{"formula": "Zn2Sr2SiN4", "sg": "Ccce", "xc": "DFT (r2SCAN)", "cell volume (Z = 4) [Å³]": 477.4}
{"formula": "Ti4GeC2", "sg": "Cmcm", "xc": "DFT (r2SCAN)", "cell volume (Z = 4) [Å³]": 361.2, "volume per atom [Å³]": 12.90}
{"formula": "Hf4Ta4Ti7Mn", "sg": "P-43m", "xc": "DFT (r2SCAN)", "cell volume (Z = 1) [Å³]": 289.8}
{"formula": "PbAlRe", "sg": "P4/nmm", "xc": "PET-OMAD-S (machine-learned potential)", "cell volume [Å³]": 112.3, "number of formula units Z": 2}